DFT results

r2SCAN+rVV10 run on Sb4Se5S in R3m, rhombohedral finished: volume of the unit cell (hexagonal axes) = 800.7 Å³, number of atoms in the cell = 30
r2SCAN+rVV10 run on K2PdS3 in C2/m finished: volume of the unit cell (24 atoms) = 552.8 Å³
DFT (LDA) run on In6N2As3Sb in P3m1, trigonal finished: volume of the unit cell (Z = 1) = 284.3 Å³
DFT (r2SCAN) run on K2ZnZrSe3S in Cm, monoclinic finished: volume of the unit cell (16 atoms) = 413.1 Å³
vdW-DF3-opt2 run on Cd4As2I3 in Pa-3, cubic finished: volume of the unit cell = 2228 Å³, number of formula units Z = 8
PET-OMAD-S (machine-learned potential) run on CuGa2PSe2 in I-4m2 finished: volume of the unit cell = 251.7 Å³, number of atoms in the cell = 12
MACE-MPA-0 (machine-learned potential) run on wurtzite boron monophosphide finished: volume of the unit cell = 47.15 Å³, number of formula units Z = 2
DFT (r2SCAN) run on Ba2Mg6Ge3 in P-62m finished: volume of the unit cell = 288.9 Å³, number of formula units Z = 1